{"compound": "rhombohedral Mg₈Pt₆Sb", "space_group": "R-3, no. 148", "method": "r2SCAN meta-GGA", "DOS at EF [per eV per atom]": 0.41}